Simulation summary

- YCoS3 (Pm-3m): GGA-PBEsol (remark: doubtful) total magnetic moment 0.37 μB per formula unit
- lithium europium germanide LiEu$_2$Ge$_3$ (Pnnm): r²SCAN total spin moment per formula unit 0.00 μB
- scandium silicide Sc$_4$Si (P$\bar{1}$): r²SCAN (remark: the magnetic order is undecided) magnetic moment per formula unit 1.28 μB
- beta-HfNBr: r2SCAN+D4 total spin moment 0.00 μB per formula unit
- WMoTe4 (Pmma): vdW-DF-cx net magnetic moment 0.00 μB/formula unit
- cesium thorium ruthenium arsenide CsThRu$_4$As$_4$ (P4/mmm): GGA-PBE magnetic moment per formula unit 0.00 μB
- titanium chromium germanide Ti$_2$CrGe (F$\bar{4}$3m): r²SCAN magnetic moment 0.00 μB/formula unit
- Ni-Cu compound Ni$_3$Cu (R$\bar{3}$m): PBEsol+SOC net magnetic moment 1.56 μB per formula unit
- sodium zirconium titanium nitride NaZr$_2$TiN$_4$ (Cmmm): r²SCAN magnetic moment 0.00 μB per formula unit
- Gd-Al compound Gd$_3$Al (P4mm): GGA-PBEsol (remark: not the ground state) magnetic moment per formula unit 0.00 μB
- AgCdZnAlS4 (I-4): r2SCAN+rVV10 net magnetic moment 0.00 μB/formula unit
- ScFe2CoC (P4/mmm): rVV10 (remark: doubtful: the result may owe much to the strain of another method's geometry) magnetic moment 1.97 μB per formula unit
- Co-Ir-Ni compound Co$_3$IrNi$_2$ (P2/m): r2SCAN+rVV10 (remark: another spin order may be lower) net magnetic moment 7.59 μB/formula unit
- lanthanum tungsten molybdenum nitride La$_2$WMoN$_6$ (C2): r²SCAN total magnetic moment per formula unit 0.00 Bohr magnetons
- CdSnGeS$_4$ (I$\bar{4}$): r2SCAN+rVV10 total magnetic moment 0.00 μB per formula unit
- iron aluminum boride Fe$_7$Al$_3$B$_8$ (P6/mmm): r²SCAN total magnetic moment 11.26 μB per formula unit
- KCrV2O7 (P2/c): r2SCAN+U (remark: the magnetic order is undecided) total spin moment 3.00 μB/formula unit
- Ti-Be compound TiBe$_{12}$ (I4/mmm): revPBE+D3 total spin moment per formula unit 0.00 μB
- molybdenum cobalt silicide MoCoSi (F$\bar{4}$3m): GGA-PBEsol (remark: another spin order may be lower) total magnetic moment per formula unit 0.55 Bohr magnetons
- lanthanum cobalt silicide LaCoSi (P4/nmm): GGA-PBEsol magnetic moment per formula unit 0.30 μB
- NiMnO(AsO$_4$) (C2/c): r²SCAN total spin moment 2.0 μB per formula unit
- calcium bismuth telluride Ca$_4$Bi$_2$Te (Pbam): r2SCAN+rVV10 magnetic moment 0.00 μB/formula unit
- magnesium titanium nitride MgTi$_4$N$_5$ (I4/m): r²SCAN total magnetic moment 0.00 μB per formula unit
- FeWCl7 (P1): TPSSh (remark: another spin order may be lower) magnetic moment per formula unit 3.00 μB